Simulation summary

We ran r2SCAN on ScZr5P6 (space group C2/m) and found that its unscreened plasma energy of free electrons is 5.19 eV, its least unscreened plasma energy over polarisations is 4.70 eV, its lowest plasmon is 18.61 eV, its sunlight absorbed by an opaque piece is 44 %, its daylight through a 10 nm film is 43 % and its width of hyperbolic range is 0.00 eV.
When LaScAu (space group P4/nmm) is calculated with r2SCAN, the unscreened plasma energy of free electrons is 3.62 eV, the least unscreened plasma energy over polarisations is 3.07 eV, the lowest plasmon is 5.56 eV, the plasmonic quality −ε1/ε2 at 633 nm is 0.03, the sunlight absorbed by an opaque piece is 44 % and the daylight through a 10 nm film is 24 %.
When NaAg2PtBr8 (space group P2/m) is calculated with r2SCAN+rVV10, the unscreened plasma energy of free electrons is 1.34 eV, the least unscreened plasma energy over polarisations is 0.46 eV, the lowest plasmon is 1.01 eV, the width of clear window above plasmon is 0.00 eV, the sunlight absorbed by an opaque piece is 80 % and the daylight through a 10 nm film is 71 %.
When Hf2ZrNiPt2Al3 (space group Amm2) is calculated with r2SCAN, the unscreened plasma energy of free electrons is 3.28 eV, the least unscreened plasma energy over polarisations is 0.82 eV, the lowest plasmon is 16.77 eV, the sunlight absorbed by an opaque piece is 43 %, the daylight through a 10 nm film is 19 % and the width of hyperbolic range is 0.43 eV.
We ran r2SCAN on LaMoRuP2 (space group I-4m2) and found that its unscreened plasma energy of free electrons is 3.58 eV, its least unscreened plasma energy over polarisations is 3.12 eV, its lowest plasmon is 16.78 eV, its sunlight absorbed by an opaque piece is 49 %, its daylight through a 10 nm film is 27 % and its width of hyperbolic range is 0.00 eV.
When ScHfCu4 (space group F-43m) is calculated with r2SCAN, the unscreened plasma energy of free electrons is 4.40 eV, the lowest plasmon is 13.08 eV, the plasmonic quality −ε1/ε2 at 633 nm is 0.06, the sunlight absorbed by an opaque piece is 39 %, the daylight through a 10 nm film is 27 % and the mean interband ε2 from 800 to 2500 nm is 37.
We ran r2SCAN on Sr3Zn3Bi (space group P63/m) and found that its unscreened plasma energy of free electrons is 3.02 eV, its least unscreened plasma energy over polarisations is 0.67 eV, its lowest plasmon is 10.74 eV, its plasmonic quality −ε1/ε2 at 633 nm is 0.15, its sunlight absorbed by an opaque piece is 45 % and its daylight through a 10 nm film is 32 %.
When V13Mo3 (space group Amm2) is calculated with r2SCAN, the unscreened plasma energy of free electrons is 6.36 eV, the least unscreened plasma energy over polarisations is 6.30 eV, the lowest plasmon is 10.90 eV, the plasmonic quality −ε1/ε2 at 633 nm is 0.03, the sunlight absorbed by an opaque piece is 35 % and the daylight through a 10 nm film is 17 %.
When SrCaAg (space group Pnma) is calculated with r2SCAN, the unscreened plasma energy of free electrons is 3.04 eV, the least unscreened plasma energy over polarisations is 2.69 eV, the lowest plasmon is 4.25 eV, the width of clear window above plasmon is 0.00 eV, the plasmonic quality −ε1/ε2 at 633 nm is 1.5 and the sunlight absorbed by an opaque piece is 29 %.
We ran r2SCAN on Ti2AgGa3 (space group Imm2) and found that its unscreened plasma energy of free electrons is 2.26 eV, its least unscreened plasma energy over polarisations is 1.71 eV, its lowest plasmon is 15.11 eV, its sunlight absorbed by an opaque piece is 48 %, its daylight through a 10 nm film is 27 % and its width of hyperbolic range is 0.00 eV.
We ran r2SCAN on Y3Pd7Au2 (space group R-3m) and found that its unscreened plasma energy of free electrons is 2.92 eV, its least unscreened plasma energy over polarisations is 2.71 eV, its lowest plasmon is 8.33 eV, its plasmonic quality −ε1/ε2 at 633 nm is 0.22, its sunlight absorbed by an opaque piece is 38 % and its daylight through a 10 nm film is 24 %.
We ran r2SCAN+rVV10 on PdTe (palladium monotelluride) (space group R-3m) and found that its unscreened plasma energy of free electrons is 6.27 eV, its least unscreened plasma energy over polarisations is 5.17 eV, its lowest plasmon is 14.99 eV, its plasmonic quality −ε1/ε2 at 633 nm is 1.4, its sunlight absorbed by an opaque piece is 28 % and its daylight through a 10 nm film is 38 %.